[AMSET without the carriers' screening of phonons (r2SCAN's bands fitted to HSE06's, with spin-orbit coupling)] Cu2HgTiTe4 (P-42m), temperature: 600, bands: hse06, carriers: holes, doping: 19: AMSET-calculated hole mobility μ_h at 600 K = 42 cm²/(V s), hole drift mobility along the second-best axis at T = 600 K from AMSET = 37 cm²/(V s), polar optical phonon (POP) fraction of intrinsic hole scattering at 600 K = 96 %, inverse hole lifetime due to polar phonons in the impurity-free crystal at 600 K = 62.0 per ps, μ_h (p = 10¹⁹ cm⁻³, 600 K, AMSET) = 33 cm²/(V s), AMSET electrical conductivity at 600 K for a hole concentration of 10¹⁹ cm⁻³ = 52 S/cm
[AMSET without the carriers' screening of phonons (r2SCAN's bands fitted to HSE06's, with spin-orbit coupling)] Ag₂CuTaTe₄ (P4̄2m, tetragonal), temperature: 600, bands: hse06, carriers: holes, doping: 19: AMSET-calculated hole mobility μ_h at 600 K = 61 cm²/(V s), hole drift mobility along the second-best axis at T = 600 K from AMSET = 74 cm²/(V s), polar optical phonon (POP) fraction of intrinsic hole scattering at 600 K = 88 %, inverse hole lifetime due to polar phonons in the impurity-free crystal at 600 K = 37.9 per ps, μ_h (p = 10¹⁹ cm⁻³, 600 K, AMSET) = 38 cm²/(V s), AMSET electrical conductivity at 600 K for a hole concentration of 10¹⁹ cm⁻³ = 61 S/cm
[AMSET without the carriers' screening of phonons (r2SCAN's bands fitted to HSE06's, with spin-orbit coupling)] Ag₂BeSiTe₄ (I4̄, tetragonal): AMSET-calculated hole mobility μ_h at 600 K = 78 cm²/(V s), AMSET power factor S²σ at optimal hole doping at 600 K = 19.2 μW/(cm K²), Seebeck coefficient calculated with AMSET at 600 K and a hole concentration of 10¹⁹ cm⁻³ = 327 μV K⁻¹, p-type zT_max at 600 K for an assumed κ_lat = 0.61, hole drift mobility along the second-best axis at T = 600 K from AMSET = 72 cm²/(V s), inverse hole lifetime due to polar phonons in the impurity-free crystal at 600 K = 44.4 per ps
[AMSET without the carriers' screening of phonons (r2SCAN's bands fitted to HSE06's, with spin-orbit coupling)] AgGaSe₃Zn (Cm, monoclinic): AMSET-calculated hole mobility μ_h at 600 K = 14 cm²/(V s), Seebeck coefficient calculated with AMSET at 600 K and a hole concentration of 10¹⁹ cm⁻³ = 436 μV K⁻¹, hole drift mobility along the second-best axis at T = 600 K from AMSET = 5 cm²/(V s), inverse hole lifetime due to polar phonons in the impurity-free crystal at 600 K = 149.6 per ps, polar optical phonon (POP) fraction of intrinsic hole scattering at 600 K = 88 %, AMSET electrical conductivity at 600 K for a hole concentration of 10¹⁹ cm⁻³ = 19 S/cm